DFT results

crystal; symmetry; case; theory; result
Zr3Ti2SiAs2; Cmcm; -; r2SCAN; "ρ_calc 6.41 g/cm^3; E_coh 5.63 eV atom⁻¹; electronic density of states at the Fermi level N(EF) 0.689 per eV per atom"
Li5Pt2; P4/mbm; -; r2SCAN+rVV10; volume 14.9 Å^3/atom
NiFe2TiO6; R3; transition: Curie; r2SCAN+U fit to orders; "Curie temperature TC in the mean-field approximation (energy-mapping method) 280 K; Curie-Weiss temperature from energy mapping -148 K; spin-wave bandwidth from exchange constants fitted to magnetic orderings 99 meV"
NaZnP; Pnma; -; a calculation of effective masses (r2SCAN on HSE06's structure, without spin-orbit coupling); "hole effective mass in the lightest direction 0.58 m_0; largest principal effective mass of holes 1.00 m_0; splitting between the top two valence bands at the VBM 0.04 eV; smallest vertical gap to the next band up among states near the conduction band edge 0.00 eV; closest approach in energy of the top valence band to the next lower band around the VBM 0.00 eV; r2SCAN mean effective mass m* of the heavier carrier type 0.80 m_0"
AgAuBr4; P-42c; -; r2SCAN+rVV10; "ρ_calc 5.63 g/cm^3; E_coh 2.34 eV atom⁻¹"
YAlO3; Imma; -; r2SCAN; net magnetic moment μ 0.00 μB/atom
Cd3SCl4; R3m; -; r2SCAN+D4; enthalpy of formation -1.24 eV atom⁻¹
RuO2; P42/mnm; +3% biaxial strain in the (001) plane; PBEsol; strain along the (001) plane normal -2.456 %
NH4BH4; F-43m; -; PBE; volume 10.2 Å^3/atom
antifluorite Na2S; Fm-3m; biaxially strained by -2% in the (001) plane; HSE06@PBE; calculated minimum direct energy gap 3.577 eV
Na3MnO4; Pmn21; -; r2SCAN; "ρ_calc 2.68 g/cm^3; energy above the lowest-energy combination of other phases -53 meV/atom; E_coh 4.08 eV atom⁻¹"
SrPbS2; I41/amd; -; r2SCAN; larger of the average electron and hole effective masses 0.37 m_0
Pt4Zn5Ge3; P-43m; -; r2SCAN; volume 17.2 Å^3/atom
KBa2SbO; Cmcm; -; r2SCAN+rVV10; enthalpy of formation -1.75 eV atom⁻¹
ScGaO3; P63/mmc; -; r2SCAN; "ion-clamped dielectric constant 4.12; lowest zone-center optical phonon frequency 115 cm^-1; ω_max(Γ) with LO–TO splitting 720 cm^-1; average frequency of the IR-active modes 184 cm^-1"
Ir3Cu; P-6m2; -; PBEsol; "mean ρ0 × λ over crystal directions 5.600 10⁻¹⁶ Ω m²; ab-plane ρ × λ 5.277 10⁻¹⁶ Ω m²; bulk resistivity × MFP, c direction 6.381 10⁻¹⁶ Ω m²; Poisson's ratio (Voigt–Reuss–Hill average) 0.311; longitudinal sound velocity vl (polycrystalline) 5.037 km s⁻¹; transverse acoustic velocity vT in polycrystalline form 2.638 km s⁻¹"
NaNCO; R3m; biaxially strained by -0.75% in the (0001) plane; PBE0@PBE; calculated minimum direct energy gap 6.905 eV
Rb2ZnH4; Pnma; -; r2SCAN; net magnetic moment μ 0.00 μB/atom
Ru3CoNi4; P2/m; Cu substituting for Ni (next to 4 Ni and 8 Ru), 1 in 16; PBEsol; "DOS near EF (about ±0.4 eV) 1.387 states/eV per atom; spin polarization near EF -17.56 %; total magnetization of the cell 11.61 μB; largest local spin magnetic moment μ_spin 1.762 μB"
ordered Ga0.5Al0.5Sb; P-4m2; -; PBEsol; bulk modulus K 53 GPa
Cs2LiInF6; P-3m1; -; r2SCAN; "ρ_calc 4.53 g/cm^3; energy above the lowest-energy combination of other phases 36 meV/atom; E_coh 4.05 eV atom⁻¹"
LaAu2B2; I4/mmm; -; PET-OMat-S (machine-learned potential); wavenumber of the lowest-lying optical phonon at the Brillouin zone centre (negative if imaginary) -28.55 cm^-1
Ba2PbBi2; Immm; -; PBEsol; "ρ_calc 7.95 g/cm^3; electronic density of states at the Fermi level N(EF) 0.48 per eV per atom"
δ-Al3Ni2; P-3m1; uniaxial [0001] strain of +3%; PBEsol; volume 13.7 Å^3/atom